Simulation summary

Task: estimate the r2SCAN and r2SCAN+rVV10 result for KLaGeS4 [P2_1] (remark: signs depend on the cell's orientation).
Answer: ionic contribution to the electro-optic coefficient r22 -1.05 pm/V, ionic contribution to the electro-optic coefficient r12 1.21 pm/V, ionic contribution to the electro-optic coefficient r32 0.90 pm/V, ionic contribution to the electro-optic coefficient r61 0.28 pm/V, ionic contribution to the electro-optic coefficient r52 -0.63 pm/V and ionic contribution to the electro-optic coefficient r43 0.06 pm/V

Task: estimate the DFT (r2SCAN) result for RbSb(SO4)F2 [Pna21] (remark: signs depend on the cell's orientation).
Answer: ionic contribution to the electro-optic coefficient r42 3.12 pm/V, ionic contribution to the electro-optic coefficient r33 1.87 pm/V, ionic contribution to the electro-optic coefficient r23 0.86 pm/V, ionic contribution to the electro-optic coefficient r51 1.07 pm/V and ionic contribution to the electro-optic coefficient r13 0.07 pm/V

Q: What does r2SCAN and r2SCAN+rVV10 give for C2H6KN4O4P [Fdd2] (remark: signs depend on the cell's orientation)?
A: The ionic contribution to the electro-optic coefficient r42 is 0.86 pm/V, the ionic contribution to the electro-optic coefficient r13 is -0.88 pm/V, the ionic contribution to the electro-optic coefficient r51 is -0.67 pm/V, the ionic contribution to the electro-optic coefficient r23 is 0.13 pm/V and the ionic contribution to the electro-optic coefficient r33 is -0.03 pm/V.

Q: What does DFT (r2SCAN) give for AgAlO2 [Pna21] (remark: signs depend on the cell's orientation)?
A: The ionic contribution to the electro-optic coefficient r33 is 1.83 pm/V, the ionic contribution to the electro-optic coefficient r23 is -1.25 pm/V, the ionic contribution to the electro-optic coefficient r42 is -0.60 pm/V, the ionic contribution to the electro-optic coefficient r51 is -0.24 pm/V and the ionic contribution to the electro-optic coefficient r13 is 0.20 pm/V.

Q: What does DFT (r2SCAN) give for eulytite (Bi4Si3O12) (remark: signs depend on the cell's orientation)?
A: The ionic contribution to the electro-optic coefficient r41 is -0.08 pm/V.

Q: What does r2SCAN and r2SCAN+rVV10 give for chalcopyrite LiGaTe2 [I-42d] (remark: signs depend on the cell's orientation)?
A: The ionic contribution to the electro-optic coefficient r63 is -0.10 pm/V and the ionic contribution to the electro-optic coefficient r41 is -0.13 pm/V.

Q: What does DFT (r2SCAN) give for MoO3 [Pna21] (remark: signs depend on the cell's orientation)?
A: The ionic contribution to the electro-optic coefficient r33 is 31.2 pm/V, the ionic contribution to the electro-optic coefficient r13 is 2.49 pm/V, the ionic contribution to the electro-optic coefficient r23 is -1.95 pm/V, the ionic contribution to the electro-optic coefficient r42 is 0.00 pm/V and the ionic contribution to the electro-optic coefficient r51 is -0.09 pm/V.

Task: estimate the DFT (r2SCAN) result for HgBeS2 [Cm] (remark: signs depend on the cell's orientation).
Answer: ionic contribution to the electro-optic coefficient r42 8.08 pm/V, ionic contribution to the electro-optic coefficient r11 -3.87 pm/V, ionic contribution to the electro-optic coefficient r62 3.22 pm/V, ionic contribution to the electro-optic coefficient r31 2.16 pm/V, ionic contribution to the electro-optic coefficient r21 1.89 pm/V and ionic contribution to the electro-optic coefficient r51 -1.65 pm/V

Task: estimate the DFT (r2SCAN) result for PbGa2O4 [Ama2] (remark: signs depend on the cell's orientation).
Answer: ionic contribution to the electro-optic coefficient r51 -2.88 pm/V, ionic contribution to the electro-optic coefficient r33 -0.07 pm/V, ionic contribution to the electro-optic coefficient r42 0.37 pm/V, ionic contribution to the electro-optic coefficient r13 -0.44 pm/V and ionic contribution to the electro-optic coefficient r23 -0.35 pm/V

Task: estimate the DFT (r2SCAN) result for BaAl4S7 [Pmn21] (remark: signs depend on the cell's orientation).
Answer: ionic contribution to the electro-optic coefficient r33 1.50 pm/V, ionic contribution to the electro-optic coefficient r13 -0.78 pm/V, ionic contribution to the electro-optic coefficient r23 -0.32 pm/V, ionic contribution to the electro-optic coefficient r51 -0.07 pm/V and ionic contribution to the electro-optic coefficient r42 -0.10 pm/V

Q: What does DFT (r2SCAN) give for PtSnS [Pca2_1] (remark: signs depend on the cell's orientation)?
A: The ionic contribution to the electro-optic coefficient r33 is -0.16 pm/V, the ionic contribution to the electro-optic coefficient r51 is 0.17 pm/V, the ionic contribution to the electro-optic coefficient r42 is -0.06 pm/V, the ionic contribution to the electro-optic coefficient r23 is -0.57 pm/V and the ionic contribution to the electro-optic coefficient r13 is -0.34 pm/V.

Q: What does r2SCAN and r2SCAN+rVV10 give for Ba5P2OS [Cmc21] (remark: signs depend on the cell's orientation)?
A: The ionic contribution to the electro-optic coefficient r13 is 3.58 pm/V, the ionic contribution to the electro-optic coefficient r51 is 2.79 pm/V, the ionic contribution to the electro-optic coefficient r42 is -1.41 pm/V, the ionic contribution to the electro-optic coefficient r33 is 3.55 pm/V and the ionic contribution to the electro-optic coefficient r23 is -0.49 pm/V.

Q: What does r2SCAN and r2SCAN+rVV10 give for Tl3AsSe3 [R3m] (remark: signs depend on the cell's orientation)?
A: The ionic contribution to the electro-optic coefficient r51 is 3.24 pm/V, the ionic contribution to the electro-optic coefficient r33 is 2.16 pm/V, the ionic contribution to the electro-optic coefficient r13 is 1.86 pm/V and the ionic contribution to the electro-optic coefficient r22 is -0.33 pm/V.

Q: What does r2SCAN and r2SCAN+rVV10 give for Au2GeS3 [Cmc2_1] (remark: signs depend on the cell's orientation)?
A: The ionic contribution to the electro-optic coefficient r23 is 0.04 pm/V, the ionic contribution to the electro-optic coefficient r13 is 0.00 pm/V, the ionic contribution to the electro-optic coefficient r42 is -0.05 pm/V, the ionic contribution to the electro-optic coefficient r51 is 0.18 pm/V and the ionic contribution to the electro-optic coefficient r33 is 0.16 pm/V.

Q: What does DFT (r2SCAN) give for HfZrON2 [I4mm] (remark: signs depend on the cell's orientation)?
A: The ionic contribution to the electro-optic coefficient r51 is -0.80 pm/V, the ionic contribution to the electro-optic coefficient r33 is 0.16 pm/V and the ionic contribution to the electro-optic coefficient r13 is -0.09 pm/V.

Task: estimate the DFT (r2SCAN) result for YSiF7 [P2_1] (remark: signs depend on the cell's orientation).
Answer: ionic contribution to the electro-optic coefficient r12 -0.69 pm/V, ionic contribution to the electro-optic coefficient r32 -0.46 pm/V, ionic contribution to the electro-optic coefficient r52 -0.35 pm/V, ionic contribution to the electro-optic coefficient r61 -0.33 pm/V, ionic contribution to the electro-optic coefficient r43 -0.27 pm/V and ionic contribution to the electro-optic coefficient r63 -0.10 pm/V